formula, symmetry, system, theory, bulk resistivity at room temperature [micro-ohm cm], expt.
ScZrZn intermetallic, "P4/nmm, #129", at the lattice parameters of ScZrAl, GGA-PBEsol, 61, -
face-centered cubic palladium, -, -1.5% biaxial strain parallel to (111), r²SCAN, 9, unstrained Pd (Fm-3m): resistivity 10.8 μΩ cm (bulk value)